Simulation summary

copper beryllium fluoride CuBeF4 (space group Pnma) by PBEsol+U -> ε∞ 2.29, minimum optical vibrational frequency -58 1/cm, top of the phonon spectrum at Γ with the LO–TO correction applied 917 1/cm
Li2Ge2O5 (space group Ccc2) by r2SCAN, averaged at 300 K -> direction-averaged hole mass 4.56 m0
AlB2-type calcium disilicide by DFT (r2SCAN) -> D_calc 2.62 g cm⁻³, density of states at the Fermi energy 0.527 per eV per atom [lab value: CaSi2 (R-3m): density = 2.5 g/cm³ (298 K)]
barium copper osmium oxide Ba2CuOsO6 (space group I4/mmm) by DFT (r2SCAN) -> maximum local magnetic moment 0.78 μB, μ0M 0.22 T, unsigned degree of spin polarisation at EF 70 %, energy gain of the FM state over the most stable alternative spin configuration 4 meV per magnetic atom
holmium palladium germanide HoPdGe (space group Imm2) by DFT (r2SCAN) -> D_calc 9.98 g cm⁻³, ΔE vs. competing phases -55 meV per atom, density of states at the Fermi energy 0.35 per eV per atom
CsSiI3 (space group R3m) by DFT (r2SCAN) -> net spin moment 0.00 μB/atom
ThSb2 (thorium diantimonide) (space group P4/nmm) by r2SCAN+rVV10, for the best-conducting or the mean polarisation -> lowest plasmon energy for the most conductive or the average polarisation 15.25 eV
sodium manganese chromium bromide NaMnCrBr6 (space group R3) by r2SCAN+U -> maximum local magnetic moment 4.54 μB, μ0M 0.38 T, energy gain of the FM state over the most stable alternative spin configuration 15 meV per magnetic atom